{"formula": "TlAsF6", "sg": "R-3", "xc": "r²SCAN", "volume of the unit cell (hexagonal axes) [Å³]": 363.6, "number of formula units Z": 3, "volume per atom [Å³]": 15.15}
{"formula": "Al5CoLa", "sg": "P4/mmm", "xc": "HSE", "volume of the unit cell (Z = 1) [Å³]": 128.2, "volume per atom [Å³]": 18.32}